DFT results

| compound | space group | method | unit cell volume (12 atoms) [Å³] |
|---|---|---|---|
| LiCuBe4 | P63mc | r2SCAN | 109.8 |